Simulation summary

[MACE-MPA-0 (machine-learned potential)] lutetium bismuth oxide LuBiO₄ (P2/c): volume of the conventional unit cell = 157.8 Å³, number of atoms in the cell = 12
[PET-OMat-S (machine-learned potential)] intermetallic Ag₂Cd (Immm): volume of the unit cell (Z = 2) = 113.1 Å³
[HSE06] lanthanum silver cadmium antimonide LaAgCdSb₂ (P3m1): volume of the unit cell (Z = 1) = 143.5 Å³
[HSE06] titanium tantalum nitride TiTaN₃ (Pnma): unit cell volume = 190.0 Å³, number of atoms in the cell = 20, volume per atom = 9.500 Å³
[PET-OMat-S (machine-learned potential)] SnHg₂SeTe₂ (P3̄m1): unit cell volume (6 atoms) = 172.2 Å³, volume per atom = 28.70 Å³
[r2SCAN] Ag2GeCdCl6 (R3): unit-cell volume (hexagonal axes) = 728.3 Å³, number of atoms in the cell = 30, volume per atom = 24.28 Å³
[LDA] α-ZrNI (Pmmn): cell volume V = 139.4 Å³, number of formula units Z = 2, volume per atom = 23.23 Å³
[rVV10] Ti3VS6Se2 (P3m1): unit cell volume = 240.1 Å³, number of atoms in the cell = 12, volume per atom = 20.01 Å³
[SOGGA11] Ga₄NPAs₂ (C2): cell volume V (32 atoms) = 602.8 Å³
[MACE-MPA-0 (machine-learned potential)] Ti2TaNbO8 (Immm): conventional cell volume = 275.7 Å³, number of atoms in the cell = 24
[r2SCAN] chromium iron beryllium germanide Cr₃Fe₃BeGe₂ (P6̄2m): volume of the conventional unit cell = 117.3 Å³, number of formula units Z = 1
[r2SCAN] yttrium gallium oxide Y₃GaO₆ (Cmc2₁): unit-cell volume (40 atoms) = 530.4 Å³, volume per atom = 13.26 Å³